As1 La4 S3 (R-3m, No. 166) by PBEsol → unit cell volume (hexagonal axes, Z = 3) 610.6 Å³, volume per atom 25.44 Å³
Mg12 S10 Se1 Te1 (C2, No. 5) by r2SCAN → unit cell volume 1140 Å³, number of formula units Z 2
Ge1 Ni1 Ta1 (Pnma, No. 62) by r2SCAN+rVV10 → unit cell volume (Z = 4) 166.3 Å³
Fe3Ni4 (R3) by MACE-MPA-0 (machine-learned potential) → volume of the conventional unit cell (hexagonal axes, Z = 3) 239.8 Å³
S3 Ti1 (P2_1/m, No. 11) by rVV10 → cell volume V 152.6 Å³, number of formula units Z 2
Pt1 Te2 (P2_1/c, No. 14) by r2SCAN → unit-cell volume (6 atoms) 177.4 Å³
ZrZn2In (P4/mmm) by r2SCAN → cell volume 72.40 Å³, number of atoms in the cell 4
Br4 Cl2 Cs5 Rb1 (C2/m, No. 12) by HSE12 → cell volume 1111 Å³, number of formula units Z 2
Au2 Ga5 Sb1 Sn1 (Imm2, No. 44) by PET-OMat-S (machine-learned potential) → volume of the conventional unit cell 413.9 Å³, number of formula units Z 2
B3 Ba1 Cl1 O5 (P-42_1m, No. 113) by r2SCAN → volume of the conventional unit cell 279.0 Å³, number of atoms in the cell 20
FeCuGa2 (P4/mmm) by PBEsol → conventional cell volume 49.75 Å³, number of formula units Z 1, volume per atom 12.44 Å³
Y2Nb2O7 pyrochlore by r2SCAN → conventional cell volume 1096 Å³, number of formula units Z 8